r2SCAN predicts that orthorhombic LaPd2P in Cmcm, #63 has an electrons per atom (filled shells, La 5d) of 2.0, a band centre from the Fermi level (filled shells, La 5d) of -2.79 eV, an electrons per atom (filled shells, La 4f) of 0.2, a band centre from the Fermi level (filled shells, La 4f) of -2.19 eV, an electrons per atom (filled shells, Pd 4d) of 9.2 and a band centre from the Fermi level (filled shells, Pd 4d) of -3.45 eV. r2SCAN gives YCoC in P42/mmc an electrons per atom (filled shells, Y 4d) of 2.0, an electrons per atom (filled shells, Co 3d) of 7.6, a band centre from the Fermi level (filled shells, Co 3d) of -2.54 eV, an electrons per atom (filled shells, C 2p) of 3.5 and a band centre from the Fermi level (filled shells, C 2p) of -3.32 eV.